DFT results

HfTe4 [P4/mcc] was studied in r2SCAN+rVV10, where its unit-cell volume (10 atoms) equals 313.0 Å³ and its volume per atom equals 31.30 Å³.

Ti6GeSb [Pm-3] was studied in LDA, where its unit-cell volume (8 atoms) equals 126.7 Å³.

Rh2O3 [Immm] was studied in r²SCAN, where its unit-cell volume (10 atoms) equals 114.1 Å³ and its volume per atom equals 11.41 Å³.

RuCuAl4 [P4/mmm] was studied in GGA-PBEsol, where its unit-cell volume equals 98.22 Å³, its number of atoms in the cell equals 6 and its volume per atom equals 16.37 Å³.

Within r²SCAN, Mo3BC [Cmcm] is found to have a unit-cell volume (Z = 4) of 231.8 Å³.

GeSi7 [Pm] was studied in GFN1-xTB (tight binding), where its unit-cell volume equals 178.4 Å³ and its number of formula units Z equals 1.

Within GGA-PBE, D019 yttrium trialuminide [P6_3/mmc] is found to have a unit-cell volume (8 atoms) of 157.9 Å³.

gallium nitride was studied in PW91, where its unit-cell volume (Z = 2) equals 47.01 Å³.

Al4Hf2C5 [P6_3mc] was studied in r²SCAN, where its unit-cell volume (Z = 2) equals 260.0 Å³.

TcMgLa2O6 [P2_1/c] was studied in r²SCAN, where its unit-cell volume (Z = 2) equals 250.2 Å³ and its volume per atom equals 12.51 Å³.

Ca3SbIBr2 [P4/mmm] was studied in GGA-PBEsol, where its unit-cell volume (7 atoms) equals 228.9 Å³.

strontium carbonate [R3m] was studied in revTPSS, where its unit-cell volume (hexagonal axes, Z = 3) equals 195.3 Å³.